{"formula": "rhombohedral MgZnSeS", "sg": "R3m", "case": "at 300 K", "xc": "r²SCAN", "median MFP of heat-carrying phonons [nm]": 88, "median phonon group velocity (heat-carrying modes) [km s⁻¹]": 2.5, "κ-weighted median phonon relaxation time [ps]": 36}
{"formula": "monoclinic NaGeO(AsO4)", "sg": "C2/c", "case": "at 300 K", "xc": "r²SCAN", "median MFP of heat-carrying phonons [nm]": 25, "median phonon group velocity (heat-carrying modes) [km s⁻¹]": 3.5, "κ-weighted median phonon relaxation time [ps]": 5.8}
{"formula": "rhombohedral Ag2Cr3SbS8", "sg": "R-3m", "case": "at 600 K", "xc": "r²SCAN", "median MFP of heat-carrying phonons [nm]": 21, "median phonon group velocity (heat-carrying modes) [km s⁻¹]": 2.4, "κ-weighted median phonon relaxation time [ps]": 9.3}
{"formula": "alpha-zinc orthophosphate", "sg": "C2/c", "case": "at 300 K", "xc": "r²SCAN", "median MFP of heat-carrying phonons [nm]": 19, "median phonon group velocity (heat-carrying modes) [km s⁻¹]": 2.1, "κ-weighted median phonon relaxation time [ps]": 7.9}
{"formula": "rhombohedral Bi2GeSe4", "sg": "R3m", "case": "at 300 K", "xc": "r²SCAN+rVV10", "median MFP of heat-carrying phonons [nm]": 11, "median phonon group velocity (heat-carrying modes) [km s⁻¹]": 1.3, "κ-weighted median phonon relaxation time [ps]": 8.9}
{"formula": "Ca2PdF6", "sg": "Cmce", "case": "at 300 K", "xc": "r²SCAN", "median MFP of heat-carrying phonons [nm]": 21, "median phonon group velocity (heat-carrying modes) [km s⁻¹]": 2.7, "κ-weighted median phonon relaxation time [ps]": 6.8}
{"formula": "monoclinic SbO(PO4)", "sg": "C2/c", "case": "at 300 K", "xc": "r²SCAN", "median MFP of heat-carrying phonons [nm]": 32, "median phonon group velocity (heat-carrying modes) [km s⁻¹]": 3.4, "κ-weighted median phonon relaxation time [ps]": 8.1}
{"formula": "monoclinic LaY3S6", "sg": "P21/m", "case": "at 600 K", "xc": "r²SCAN", "median MFP of heat-carrying phonons [nm]": 17, "median phonon group velocity (heat-carrying modes) [km s⁻¹]": 2.6, "κ-weighted median phonon relaxation time [ps]": 6.2}
{"formula": "rhombohedral InGeTe3", "sg": "R-3", "case": "at 600 K", "xc": "r²SCAN+rVV10", "median MFP of heat-carrying phonons [nm]": 17, "median phonon group velocity (heat-carrying modes) [km s⁻¹]": 1.7, "κ-weighted median phonon relaxation time [ps]": 8.0}
{"formula": "orthorhombic La3AlS6", "sg": "Cmc21", "case": "at 600 K", "xc": "r²SCAN+rVV10", "median MFP of heat-carrying phonons [nm]": 38, "median phonon group velocity (heat-carrying modes) [km s⁻¹]": 2.3, "κ-weighted median phonon relaxation time [ps]": 14}
{"formula": "monoclinic NaSr4Sb3O12", "sg": "P21/c", "case": "at 600 K", "xc": "r²SCAN", "median MFP of heat-carrying phonons [nm]": 10, "median phonon group velocity (heat-carrying modes) [km s⁻¹]": 2.9, "κ-weighted median phonon relaxation time [ps]": 2.6}
{"formula": "monoclinic perovskite bismuth manganite", "sg": "C2/c", "case": "at 300 K", "xc": "r²SCAN+U", "median MFP of heat-carrying phonons [nm]": 17, "median phonon group velocity (heat-carrying modes) [km s⁻¹]": 2.1, "κ-weighted median phonon relaxation time [ps]": 7.5}
{"formula": "tetragonal Cu2InAlSe4", "sg": "I-4", "case": "at 300 K", "xc": "r²SCAN", "median MFP of heat-carrying phonons [nm]": 160, "median phonon group velocity (heat-carrying modes) [km s⁻¹]": 2.2, "κ-weighted median phonon relaxation time [ps]": 69}
{"formula": "tetragonal BaNb4O6", "sg": "P4/mmm", "case": "at 600 K", "xc": "r²SCAN", "median MFP of heat-carrying phonons [nm]": 8.8, "median phonon group velocity (heat-carrying modes) [km s⁻¹]": 2.9, "κ-weighted median phonon relaxation time [ps]": 3.5}
{"formula": "orthorhombic Fe2ZrO5", "sg": "Cmcm", "case": "at 300 K", "xc": "r²SCAN+U", "median MFP of heat-carrying phonons [nm]": 65, "median phonon group velocity (heat-carrying modes) [km s⁻¹]": 3.3, "κ-weighted median phonon relaxation time [ps]": 16}
{"formula": "tetragonal MnInAlS4", "sg": "I-4", "case": "at 300 K", "xc": "r²SCAN", "median MFP of heat-carrying phonons [nm]": 130, "median phonon group velocity (heat-carrying modes) [km s⁻¹]": 2.4, "κ-weighted median phonon relaxation time [ps]": 46}
{"formula": "CaMg6VO8", "sg": "P4/mmm", "case": "at 300 K", "xc": "r²SCAN+U", "median MFP of heat-carrying phonons [nm]": 93, "median phonon group velocity (heat-carrying modes) [km s⁻¹]": 5.3, "κ-weighted median phonon relaxation time [ps]": 18}
{"formula": "orthorhombic BaMnO2Br", "sg": "Cmcm", "case": "at 300 K", "xc": "r²SCAN+U", "median MFP of heat-carrying phonons [nm]": 13, "median phonon group velocity (heat-carrying modes) [km s⁻¹]": 2.5, "κ-weighted median phonon relaxation time [ps]": 5.1}
{"formula": "Na6ZnS4", "sg": "P63mc", "case": "at 300 K", "xc": "r²SCAN", "median MFP of heat-carrying phonons [nm]": 18, "median phonon group velocity (heat-carrying modes) [km s⁻¹]": 2.4, "κ-weighted median phonon relaxation time [ps]": 5.6}
{"formula": "Nd3UO6Cl3", "sg": "P63/m", "case": "at 300 K", "xc": "r²SCAN", "median MFP of heat-carrying phonons [nm]": 12, "median phonon group velocity (heat-carrying modes) [km s⁻¹]": 2.3, "κ-weighted median phonon relaxation time [ps]": 5.5}
{"formula": "monoclinic CuGaSeS", "sg": "Cc", "case": "at 300 K", "xc": "r²SCAN", "median MFP of heat-carrying phonons [nm]": 150, "median phonon group velocity (heat-carrying modes) [km s⁻¹]": 2.5, "κ-weighted median phonon relaxation time [ps]": 58}
{"formula": "marcasite-type RuAs2", "sg": "Pnnm", "case": "at 300 K", "xc": "r²SCAN", "median MFP of heat-carrying phonons [nm]": 47, "median phonon group velocity (heat-carrying modes) [km s⁻¹]": 2.6, "κ-weighted median phonon relaxation time [ps]": 20}
{"formula": "α-gadolinium sesquisulfide", "case": "at 600 K", "xc": "r²SCAN", "median MFP of heat-carrying phonons [nm]": 11, "median phonon group velocity (heat-carrying modes) [km s⁻¹]": 2.3, "κ-weighted median phonon relaxation time [ps]": 3.9}
{"formula": "TiRhSn", "sg": "Cm", "case": "at 600 K", "xc": "r²SCAN", "median MFP of heat-carrying phonons [nm]": 25, "median phonon group velocity (heat-carrying modes) [km s⁻¹]": 2.5, "κ-weighted median phonon relaxation time [ps]": 9.1}
{"formula": "hexagonal Ca2NI", "sg": "P63/mmc", "case": "at 600 K", "xc": "r²SCAN", "median MFP of heat-carrying phonons [nm]": 7.8, "median phonon group velocity (heat-carrying modes) [km s⁻¹]": 2.6, "κ-weighted median phonon relaxation time [ps]": 3.4}
{"formula": "2H-copper gallium oxide", "case": "at 600 K", "xc": "r²SCAN", "median MFP of heat-carrying phonons [nm]": 53, "median phonon group velocity (heat-carrying modes) [km s⁻¹]": 3.6, "κ-weighted median phonon relaxation time [ps]": 12}
{"formula": "tetragonal Li2GaAlSe4", "sg": "I-4", "case": "at 600 K", "xc": "r²SCAN", "median MFP of heat-carrying phonons [nm]": 56, "median phonon group velocity (heat-carrying modes) [km s⁻¹]": 2.2, "κ-weighted median phonon relaxation time [ps]": 23}
{"formula": "tetragonal PtAlO4", "sg": "I41md", "case": "at 300 K", "xc": "r²SCAN", "median MFP of heat-carrying phonons [nm]": 140, "median phonon group velocity (heat-carrying modes) [km s⁻¹]": 3.7, "κ-weighted median phonon relaxation time [ps]": 34}
{"formula": "trigonal erbium oxysulfide", "sg": "P-3m1", "case": "at 300 K", "xc": "r²SCAN", "median MFP of heat-carrying phonons [nm]": 59, "median phonon group velocity (heat-carrying modes) [km s⁻¹]": 2.6, "κ-weighted median phonon relaxation time [ps]": 23}
{"formula": "La2CuTiS5", "sg": "Cmc21", "case": "at 600 K", "xc": "r²SCAN", "median MFP of heat-carrying phonons [nm]": 20, "median phonon group velocity (heat-carrying modes) [km s⁻¹]": 2.6, "κ-weighted median phonon relaxation time [ps]": 7.2}
{"formula": "orthorhombic BaVOF4", "sg": "Fdd2", "case": "at 300 K", "xc": "r²SCAN+U", "median MFP of heat-carrying phonons [nm]": 5.5, "median phonon group velocity (heat-carrying modes) [km s⁻¹]": 1.8, "κ-weighted median phonon relaxation time [ps]": 3.0}
{"formula": "monoclinic CuPS4", "sg": "C2/c", "case": "at 300 K", "xc": "r²SCAN+rVV10", "median MFP of heat-carrying phonons [nm]": 11, "median phonon group velocity (heat-carrying modes) [km s⁻¹]": 4.0, "κ-weighted median phonon relaxation time [ps]": 2.6}